Measured properties

Task: give the experimental result for Hg (A10, rhombohedral, R-3m, 3 atoms per cell, hexagonal axes).
Answer: unit cell volume 69.39 Å³, or 23.13 Å³ per atom